## TiSe2 (P-6m2)
r²SCAN+rVV10 results
formation energy: -1.17 eV/atom

## ZnMnCr2F8 (C2/m)
r²SCAN+U results
quadrupole coupling size (Mn): 37.9 MHz
highest NQR line (Mn): 10.7 MHz
field gradient Vzz (Cr): -4.86 ×10²¹ V/m²
field gradient's asymmetry (Cr): 0.02
quadrupole coupling size (Cr): 17.6 MHz
highest NQR line (Cr): 8.82 MHz

## Li2Hf(OH)6 (R-3)
HSE06 results
calculated band gap: 7.28 eV

## Cr4Rh2Ir3 (C2/m)
r²SCAN results
resistivity times mean free path along worst axis: 22.3 ×10⁻¹⁶ Ω m²

## ZnBeSe2 (I-42d)
r²SCAN results
bulk over shear modulus: 1.74
longitudinal sound speed: 5.11 km/s
transverse sound speed: 2.91 km/s
mean sound speed: 3.24 km/s
Debye temperature: 356 K
minimum lattice thermal conductivity: 0.83 W/(m K)

## In0.0625Al0.9375N/Al0.4375Ga0.5625N on AlN(0001)
HSE06+SOC results
electron barrier from the first layer into the second: -0.425 eV
calculated first layer's gap: 4.974 eV
calculated second layer's gap: 4.265 eV

## K4OBr2 (I4/mmm), +3% uniaxial strain along [110]
r²SCAN results
calculated band gap: 1.39 eV

## BiGaO3 (Pcca)
DD-r²SCANH results
calculated smallest direct gap: 3.874 eV

## La2Al4O9 (Pbam), hole transport
r²SCAN+SOC results
remark: The holes are so heavy that they may hop rather than move in bands, which the calculation assumes
Seebeck coefficient at 300 K (doping 1e+18 per cm³): 765 μV/K
Seebeck coefficient at 300 K (doping 1e+19 per cm³): 567 μV/K
Seebeck coefficient at 300 K (doping 1e+20 per cm³): 369 μV/K
Seebeck coefficient at 300 K (doping 1e+21 per cm³): 174 μV/K

## Sr8Sb5I (I-4)
r²SCAN+rVV10 results
distance to the next valence band: 0.00 eV

## Li3GaSiO5 (Pna21)
r²SCAN shifted to the HSE06 gap results
onset of direct absorption at 1 per μm: 6.24 eV
calculated onset above band gap: 0.51 eV
onset of direct absorption at 10 per μm: 6.88 eV
direct absorption at 589 nm: 0.00 per μm
efficiency of an ideal solar cell 0.5 μm thick by direct absorption: 0.0 %

## Y6PtTe3S2 (C2/m)
r²SCAN+rVV10 results
bulk modulus: 67 GPa